Computed values

1. ordered Hf0.5Zr0.5O2 in Pc, Ti_Hf-Ga_Hf, an ordered alloy: r²SCAN (remark: some electrons of Ga_Hf–Ti_Hf(-4) may be the host's own; the host may rearrange around Ga_Hf–Ti_Hf(-4)) pairing energy for (Ga_Hf–Ti_Hf) (q = -4) from Ga_Hf (q = -2) + Ti_Hf (q = -2) (positive means attraction) -0.34 eV
2. InGaZnO4 in P2/m, vacancy of O next to interstitial H, an ordered alloy: r²SCAN pairing energy for (V_O–H_i) (q = +1) from V_O (q = 0) + H_i (q = +1) (positive means attraction) 1.08 eV